Computed values

KScSe2 [C2/c] by HSE => net moment 0.00 μB/formula unit
Mg6ScHf5N12 [P2/m] by r²SCAN => net moment 0.00 μB/formula unit